Ag2ZnSnTe4 in I-4, temperature: 300 by Boltzmann equation in PET-MAD, on a structure that the potential relaxed and DFT didn't → average κL at 300 K (MLIP, BTE) 1.93 W/mK, lattice contribution to the thermal conductivity at 300 K, maximum over all directions (Boltzmann transport, machine-learnt potential) 1.97 W/mK, Boltzmann-transport lattice thermal conductivity κl along the poorest-conducting direction at 300 K from a machine-learned force field 1.86 W/mK, max/min LTC anisotropy at 300 K (MLIP-BTE) 1.06, isotropic average of κl at 300 K in the absence of isotopic disorder (MLFF-based Boltzmann transport calculation) 1.94 W/mK, average fractional linewidth Γ/ω at T = 300 K from the phonon BTE with an ML potential 3.18 %
MnPt2GeO6 in P2/m, temperature: 300 by Boltzmann equation in PET-OMat, on a structure that the potential relaxed and DFT didn't → average κL at 300 K (MLIP, BTE) 15.34 W/mK, lattice contribution to the thermal conductivity at 300 K, maximum over all directions (Boltzmann transport, machine-learnt potential) 16.83 W/mK, Boltzmann-transport lattice thermal conductivity κl along the poorest-conducting direction at 300 K from a machine-learned force field 13.02 W/mK, max/min LTC anisotropy at 300 K (MLIP-BTE) 1.29, isotropic average of κl at 300 K in the absence of isotopic disorder (MLFF-based Boltzmann transport calculation) 15.44 W/mK, average fractional linewidth Γ/ω at T = 300 K from the phonon BTE with an ML potential 1.54 %
tetragonal LiIrGe in I4mm, #107, temperature: 300 by Boltzmann equation in PET-MAD, on a structure that the potential relaxed and DFT didn't → average κL at 300 K (MLIP, BTE) 5.81 W/mK, lattice contribution to the thermal conductivity at 300 K, maximum over all directions (Boltzmann transport, machine-learnt potential) 5.88 W/mK, Boltzmann-transport lattice thermal conductivity κl along the poorest-conducting direction at 300 K from a machine-learned force field 5.67 W/mK, max/min LTC anisotropy at 300 K (MLIP-BTE) 1.04, isotropic average of κl at 300 K in the absence of isotopic disorder (MLFF-based Boltzmann transport calculation) 6.03 W/mK, average fractional linewidth Γ/ω at T = 300 K from the phonon BTE with an ML potential 1.07 %
rocksalt lanthanum phosphide, temperature: 300 by Boltzmann equation in PET-OMat, on a structure that the potential relaxed and DFT didn't → average κL at 300 K (MLIP, BTE) 11.08 W/mK, lattice contribution to the thermal conductivity at 300 K, maximum over all directions (Boltzmann transport, machine-learnt potential) 11.08 W/mK, Boltzmann-transport lattice thermal conductivity κl along the poorest-conducting direction at 300 K from a machine-learned force field 11.08 W/mK, max/min LTC anisotropy at 300 K (MLIP-BTE) 1.00, isotropic average of κl at 300 K in the absence of isotopic disorder (MLFF-based Boltzmann transport calculation) 11.08 W/mK, average fractional linewidth Γ/ω at T = 300 K from the phonon BTE with an ML potential 1.40 %
Li2GeO3 in Cmc21, temperature: 300 by Boltzmann equation in PET-MAD, on a structure that the potential relaxed and DFT didn't → average κL at 300 K (MLIP, BTE) 13.21 W/mK, lattice contribution to the thermal conductivity at 300 K, maximum over all directions (Boltzmann transport, machine-learnt potential) 17.28 W/mK, Boltzmann-transport lattice thermal conductivity κl along the poorest-conducting direction at 300 K from a machine-learned force field 9.70 W/mK, max/min LTC anisotropy at 300 K (MLIP-BTE) 1.78, isotropic average of κl at 300 K in the absence of isotopic disorder (MLFF-based Boltzmann transport calculation) 13.61 W/mK, average fractional linewidth Γ/ω at T = 300 K from the phonon BTE with an ML potential 1.38 %
CaNi2V2O8 in I41cd, temperature: 300 by Boltzmann equation in PET-OMat, on a structure that the potential relaxed and DFT didn't → average κL at 300 K (MLIP, BTE) 1.84 W/mK, lattice contribution to the thermal conductivity at 300 K, maximum over all directions (Boltzmann transport, machine-learnt potential) 1.89 W/mK, Boltzmann-transport lattice thermal conductivity κl along the poorest-conducting direction at 300 K from a machine-learned force field 1.73 W/mK, max/min LTC anisotropy at 300 K (MLIP-BTE) 1.09, isotropic average of κl at 300 K in the absence of isotopic disorder (MLFF-based Boltzmann transport calculation) 1.84 W/mK, average fractional linewidth Γ/ω at T = 300 K from the phonon BTE with an ML potential 3.51 %